Formula & Space group & Theory & Monolayer ionization potential [eV] & Areal magnetization of an isolated monolayer [μB per nm²] & Calculated difference between the minimum direct gap and the fundamental band gap of the freestanding monolayer [eV] & Calculated bandgap difference ΔE$_g$ (isolated layer minus bulk crystal) [eV] \\
\hline
trigonal Nb$_3$TeI$_6$Br & P3m1, #156 & rev-vdW-DF2 & 5.21 & 0 & 0.02 & 0.18 \\